Simulation summary

We ran r²SCAN+U on Cs3PuO4(OH)2·3H2O in C2/c and found that its volume of the unit cell (Z = 4) is 1152 Å³ and its volume per atom is 13.71 Å³.